Simulation summary

Crystal & Space group & Method & Enthalpy of formation [eV/atom] \\
\hline
NaCd26Se26At & R3m & HSEsol & -0.7 \\